First-principles data

Task: estimate the PET-OMat-S (machine-learned potential) result for beta-CuPd.
Answer: volume of the unit cell (Z = 1) 27.24 Å³ and volume per atom 13.62 Å³

Task: estimate the SevenNet-l3i5 (machine-learned potential) result for PbGe2SiO8 (C2).
Answer: volume of the unit cell (Z = 2) 395.2 Å³